Calculated properties

* Fe8TaTi3 (R3m): DFT (r2SCAN) field gradient Vzz (Ta) -0.74 ×10²¹ V/m², field gradient's asymmetry (Ta) 0.00, quadrupole coupling size (Ta) 56.7 MHz, highest NQR line (Ta) 12.1 MHz
* LiCa4B3N6 (Im-3m): hybrid DFT (HSE06) calculated smallest direct gap 4.173 eV
* AlNi6Ge (P4/mmm): DFT (r2SCAN) mean Bader charge (Ni) -0.38 e, mean Bader charge (Al) 2.05 e, mean Bader charge (Ge) 0.22 e
* PuK6Br8 (R-3): r2SCAN+rVV10 electron mass (in the ab plane) 0.38 m_e, electron mass (along c) 0.39 m_e
* Zr2SSeTe2 (Pm): r2SCAN+D3(BJ) density of states within about 0.2 eV of the Fermi level 0.108 states/eV per atom
* Al5Zn (P-1): MACE-MPA-0 (machine-learned potential) (remark: doubtful) shear modulus (Hill average) 22.18 GPa, Young's modulus (Hill average) 60.69 GPa, Poisson's ratio (Hill average) 0.368, longitudinal speed of sound in a polycrystal 5.595 km/s, transverse speed of sound in a polycrystal 2.557 km/s, elastic Debye temperature 338.1 K
* amorphous Sn58In24Ga18 oxide: r2SCAN+rVV10 (remark: a learned potential made the glass) electronic dielectric constant 4.22, static dielectric constant 14.1
* GaInZnSe4 (I-4): r2SCAN+rVV10 and r2SCAN strongest infrared line 189 cm-1, strongest infrared line's intensity 328 km/mol, total infrared intensity 1272 km/mol, highest polar longitudinal frequency 270 cm-1
* VNb2Se4 (C2/m): DFT (r2SCAN) states at the Fermi level per eV per atom of its element (Nb 4d) 0.54, states at the Fermi level per eV per atom of its element (V 3d) 0.60, states at the Fermi level per eV per atom of its element (Se 4p) 0.097
* VNi2Ag (P4/mmm), on the lattice of VPd2Ag: hybrid DFT (HSE06) lowest optical phonon at the zone centre (negative if imaginary) 53.43 cm⁻¹
* Ga2TlNaTe3 (C2/m): an optimally tuned hybrid with spin-orbit coupling calculated band gap 1.5 eV
* SnAl2O4F2 (Pnma), temp. 600 K: DFT (r2SCAN) lattice thermal conductivity within one 100 nm grain (a) 3.4 W/(m K), lattice thermal conductivity within one 100 nm grain (b) 3.8 W/(m K), lattice thermal conductivity within one 100 nm grain (c) 3.2 W/(m K)
* PtZrS3Se (P3m1), neutral Zr-on-Pt antisite defect (ZrPt), 24-atom cell, chemical potentials of the pure elements: PET-OMat-S+D3(BJ) (machine-learned potential) defect formation energy -2.5 eV
* Mn2Zr (P63/mmc), (11-22) face: DFT (r2SCAN) surface energy 2.0 J/m²
* Ga7MnZnAg7O8S8 (P1): hybrid DFT (HSE06) calculated least direct gap 1.78 eV
* ZrNiPd2 (P4/mmm): DFT (r2SCAN) mean interband ε2 from 800 to 2500 nm 14